Computed values

| Compound | Space group | System | Theory | Result |
|---|---|---|---|---|
| AsKO2 | Pbcm | at T = 300 K | r²SCAN | median speed of the phonons responsible for heat conduction along the easiest heat-flow direction 2.6 km/s; median heat-carrier lifetime in the most thermally conductive direction 3.3 ps |
| BFN2Sr2 | Pnma | at T = 300 K | r²SCAN | median speed of the phonons responsible for heat conduction along the easiest heat-flow direction 1.9 km/s; median heat-carrier lifetime in the most thermally conductive direction 5.3 ps |
| CsErSe3Zn | Cmcm | at T = 300 K | r2SCAN+rVV10 | median speed of the phonons responsible for heat conduction along the easiest heat-flow direction 1.3 km/s; median heat-carrier lifetime in the most thermally conductive direction 10 ps |
| 1T-HfSe2 | - | at T = 600 K | r2SCAN+rVV10 | median speed of the phonons responsible for heat conduction along the hardest heat-flow direction 1.3 km/s; τ_median of heat carriers along the axis of smallest κ 41 ps |
| ErSCl | Pmmn | at 300 K | r2SCAN+rVV10 | median speed of the phonons responsible for heat conduction along the hardest heat-flow direction 0.99 km/s; τ_median of heat carriers along the axis of smallest κ 34 ps |
| AsKNiO4 | R-3 | at T = 300 K | r2SCAN+U | median speed of the phonons responsible for heat conduction along the hardest heat-flow direction 2.0 km/s; τ_median of heat carriers along the axis of smallest κ 23 ps |
| AsBaO6Rh | P312 | at T = 300 K | r²SCAN | median speed of the phonons responsible for heat conduction along the easiest heat-flow direction 2.1 km/s; median heat-carrier lifetime in the most thermally conductive direction 8.9 ps |
| AgAsCaO4 | Cmcm | at T = 300 K | r²SCAN | median speed of the phonons responsible for heat conduction along the easiest heat-flow direction 2.4 km/s; median heat-carrier lifetime in the most thermally conductive direction 2.5 ps |
| B6O12SZn4 | I-43m | at T = 600 K | r²SCAN | thermal-conductivity-weighted median phonon group velocity 4.2 km/s |
| YBi2O4I | P4/mmm | at 300 K | r²SCAN | median speed of the phonons responsible for heat conduction along the easiest heat-flow direction 1.7 km/s; median heat-carrier lifetime in the most thermally conductive direction 10 ps |
| monoclinic LaO4Ta | - | at T = 300 K | r²SCAN | median speed of the phonons responsible for heat conduction along the easiest heat-flow direction 2.1 km/s; median heat-carrier lifetime in the most thermally conductive direction 3.7 ps |
| Al4SiO8 | C2/m | at 300 K | r²SCAN | median speed of the phonons responsible for heat conduction along the hardest heat-flow direction 3.7 km/s; τ_median of heat carriers along the axis of smallest κ 11 ps |
| ordered HfSe0.5S1.5 | P-3m1 | at T = 600 K | r2SCAN+rVV10 | median speed of the phonons responsible for heat conduction along the easiest heat-flow direction 2.4 km/s; median heat-carrier lifetime in the most thermally conductive direction 14 ps |
| AcBrClF | R3m | at T = 300 K | r2SCAN+rVV10 | median speed of the phonons responsible for heat conduction along the easiest heat-flow direction 1.9 km/s; median heat-carrier lifetime in the most thermally conductive direction 6.6 ps |
| PbSb2O6-type CaO6Sb2 | P-31m | at T = 600 K | r²SCAN | median speed of the phonons responsible for heat conduction along the hardest heat-flow direction 1.7 km/s; τ_median of heat carriers along the axis of smallest κ 7.3 ps |
| Se8Sn3Te | R-3m | at T = 300 K | r2SCAN+rVV10 | median speed of the phonons responsible for heat conduction along the easiest heat-flow direction 1.7 km/s; median heat-carrier lifetime in the most thermally conductive direction 16 ps |
| AuI4KO12 | P1 | at T = 300 K | r²SCAN | median speed of the phonons responsible for heat conduction along the hardest heat-flow direction 0.89 km/s; τ_median of heat carriers along the axis of smallest κ 6.7 ps |
| BaS4Y2 | Pnma | at T = 300 K | r2SCAN+rVV10 | median speed of the phonons responsible for heat conduction along the hardest heat-flow direction 1.9 km/s; τ_median of heat carriers along the axis of smallest κ 21 ps |
| HfInMnS3 | Cmcm | at T = 300 K | r²SCAN | median speed of the phonons responsible for heat conduction along the hardest heat-flow direction 1.2 km/s; τ_median of heat carriers along the axis of smallest κ 22 ps |
| BaMo2O11Se2 | Cmc2_1 | at T = 300 K | r²SCAN | thermal-conductivity-weighted median phonon group velocity 1.9 km/s |
| B2F2O3Pb | P31m | at T = 300 K | r²SCAN | median speed of the phonons responsible for heat conduction along the easiest heat-flow direction 2.2 km/s; median heat-carrier lifetime in the most thermally conductive direction 13 ps |
| AlCuP2Se6 | R3 | at T = 300 K | r2SCAN+rVV10 | median speed of the phonons responsible for heat conduction along the hardest heat-flow direction 1.4 km/s; τ_median of heat carriers along the axis of smallest κ 25 ps |
| K3Eu(PO4)2 | P21/m | at 300 K | r²SCAN | thermal-conductivity-weighted median phonon group velocity 2.6 km/s |
| GdIS | Pmmn | at T = 300 K | r2SCAN+rVV10 | median speed of the phonons responsible for heat conduction along the hardest heat-flow direction 0.84 km/s; τ_median of heat carriers along the axis of smallest κ 14 ps |
| B3Be2KO7 | C2/c | at T = 300 K | r²SCAN | thermal-conductivity-weighted median phonon group velocity 3.1 km/s |
| B2C6Ca | Fmm2 | at T = 600 K | r²SCAN | median speed of the phonons responsible for heat conduction along the easiest heat-flow direction 9.0 km/s; median heat-carrier lifetime in the most thermally conductive direction 1.2 ps |
| CuOsCl6 | C2/m | at 300 K | r2SCAN+rVV10 | median speed of the phonons responsible for heat conduction along the easiest heat-flow direction 3.1 km/s; median heat-carrier lifetime in the most thermally conductive direction 7.7 ps |
| Na2Mg(SeO4)2·2H2O | P-1 | at T = 300 K | r²SCAN | thermal-conductivity-weighted median phonon group velocity 2.7 km/s; median heat-carrier lifetime 3.5 ps |
| CdS | Pmmn | at 300 K | r2SCAN+rVV10 | median speed of the phonons responsible for heat conduction along the hardest heat-flow direction 1.1 km/s; τ_median of heat carriers along the axis of smallest κ 26 ps |
| CaP2S6 | C2/c | at T = 300 K | r²SCAN | median speed of the phonons responsible for heat conduction along the easiest heat-flow direction 1.7 km/s; median heat-carrier lifetime in the most thermally conductive direction 1.6 ps |
| K2MnSe2 | Ibam | at 300 K | r2SCAN+rVV10 | median speed of the phonons responsible for heat conduction along the hardest heat-flow direction 1.3 km/s; τ_median of heat carriers along the axis of smallest κ 10 ps |
| Mg2O8Pt3 | C2/m | at T = 300 K | r²SCAN | median speed of the phonons responsible for heat conduction along the easiest heat-flow direction 2.6 km/s; median heat-carrier lifetime in the most thermally conductive direction 39 ps |